Ba2Si3Zn6 (space group P-62m, #189)
functional: DFT-r2SCAN
Vzz at the Ba nucleus: 0.18 ×10²¹ V/m²
ηQ(Ba): 0.00
absolute value of the nuclear quadrupole coupling constant of barium: 1.03 MHz
highest Ba NQR frequency: 0.513 MHz
Vzz at the Si nucleus: -1.91 ×10²¹ V/m²
ηQ(Si): 0.51

Al2NbPt8 (space group C2/m, #12)
functional: DFT-r2SCAN
Vzz at the Nb nucleus: -3.70 ×10²¹ V/m²
ηQ(Nb): 0.32
absolute value of the nuclear quadrupole coupling constant of niobium: 28.7 MHz
highest Nb NQR frequency: 4.74 MHz
Vzz at the Al nucleus: -1.13 ×10²¹ V/m²
ηQ(Al): 0.96

Fe3Nb2Zn (space group P63/mmc, #194)
functional: DFT-r2SCAN
Vzz at the Nb nucleus: 0.69 ×10²¹ V/m²
ηQ(Nb): 0.00
absolute value of the nuclear quadrupole coupling constant of niobium: 5.35 MHz
highest Nb NQR frequency: 0.891 MHz
Vzz at the Fe nucleus: -4.39 ×10²¹ V/m²
ηQ(Fe): 0.28

GePt4Sn3Sr2 (space group P-4m2, #115)
functional: DFT-r2SCAN
Vzz at the Sr nucleus: 0.65 ×10²¹ V/m²
ηQ(Sr): 0.52
absolute value of the nuclear quadrupole coupling constant of strontium: 4.83 MHz
highest Sr NQR frequency: 0.787 MHz
Vzz at the Ge nucleus: -6.29 ×10²¹ V/m²
ηQ(Ge): 0.00